First-principles data

r2SCAN+U predicts that CoAlF5 (space group C2/m) has a volume per atom of 11.6 Å^3/atom.
PET-MAD-S 1.6 (machine-learned potential) gives Ga6N3As2Sb (space group Cm, No. 8) a volume per atom of 17.2 Å^3/atom.
r2SCAN+rVV10 gives In5Bi2Te (space group Cm, No. 8) a volume per atom of 29.0 Å^3/atom.
SG4 gives Pd2Ge (space group P4/nmm, No. 129) (under biaxial strain of -2.4% in the (001) plane) a volume per atom of 14.7 Å^3/atom.
r²SCAN gives V2FePd (space group P4/mmm, No. 123) a volume per atom of 12.9 Å^3/atom.
MACE-MPA-0 (machine-learned potential) predicts that MgPdCuGa (space group F-43m, No. 216) has a volume per atom of 14.9 Å^3/atom.
r²SCAN gives Fr(H2SeO3)(HSeO3) (space group P1, No. 1) a volume per atom of 14.9 Å^3/atom.
rev-vdW-DF2 predicts that Re5Ga (space group Cmmm, No. 65) has a volume per atom of 14.8 Å^3/atom.